First-principles data

With r2SCAN, we obtain for Y6MnSi2S14 (P3) (at 600 K) an a-axis lattice thermal conductivity of a single 100 nm grain of 0.94 W/(m K), a κL ∥ b (within one 100 nm grain) of 0.94 W/(m K) and a grain-interior phonon thermal conductivity parallel to c at 100 nm grain size of 1.0 W/(m K).